## magnesium nitride (Mg3N2) (space group C2/m, #12)
r²SCAN results
enthalpy of formation: -0.81 eV per atom
experiment: Mg3N2 (Ia-3): formation enthalpy = -461.2 kJ/mol (298 K)

## C17H21N (space group P-1, #2)
r²SCAN+rVV10 results
conduction-band effective mass at 10° from the a axis: 4.1 m0
me* at 11° from b: 12 m0